Q: What does DFT-r2SCAN give for rhombohedral LiZnVO4 [R3]?
A: The magnetic moment is 0.00 μB per formula unit.

Q: What does PBE0 give for Y4Al2O9 [P21/c]?
A: The magnetic moment is 0.00 μB per formula unit.

Q: What does DFT-HSE06 give for tetragonal Cu3Ga3Si5P8S4 [I-4]?
A: The magnetic moment is 0.00 μB per formula unit.

Q: What does DFT-HSE06 give for monoclinic Ba3Si2O7 [C2/m]?
A: The magnetic moment is 0.00 μB per formula unit.

Task: estimate the N12 result for tetragonal La2Co2GeSi [P4mm] (remark: other calculations of this phase find no net moment).
Answer: magnetic moment 0.67 μB per formula unit

Task: estimate the DFT-r2SCAN result for cubic LiMnIr6 [Fm-3m].
Answer: magnetic moment 0.00 μB per formula unit

Q: What does BLYP give for PbO-type FeTe (remark: it relaxed far from the starting structure; in its own antiferromagnetic order)?
A: The magnetic moment is 0.00 μB per formula unit.

Task: estimate the DFT-r2SCAN result for tetragonal Rb3Ta(O2)4 [I-42m].
Answer: magnetic moment 0.00 μB per formula unit

Task: estimate the DFT-PBE result for tetragonal TiCo2Nb [P4/mmm] (remark: not the ground state).
Answer: magnetic moment 2.59 μB per formula unit

Q: What does r2SCAN+rVV10 give for orthorhombic NdRu2Si [Cmcm] (remark: 4f moments left out)?
A: The magnetic moment is 0.00 μB per formula unit.

Q: What does DFT (LDA) give for tetragonal FeNiLi2 [P4mm] (remark: another spin order may be lower)?
A: The magnetic moment is 2.52 μB per formula unit.

Task: estimate the r2SCAN+U result for trigonal NiIn3O6 [P-31m].
Answer: magnetic moment 0.00 μB per formula unit

Task: estimate the DFT (LDA) result for Y2Mn3NiSi4 [P-4m2] (remark: another spin order may be lower).
Answer: magnetic moment 3.24 μB per formula unit

Task: estimate the DFT-PBE result for Cr2B [I4/mcm].
Answer: magnetic moment 0.00 μB per formula unit

Task: estimate the DFT-HSE06 result for tetragonal MnPt2Ga [P4/mmm] (remark: not the ground state).
Answer: magnetic moment 4.59 μB per formula unit

Q: What does DFT-r2SCAN give for orthorhombic SrCuN [Cmcm]?
A: The magnetic moment is 0.00 μB per formula unit.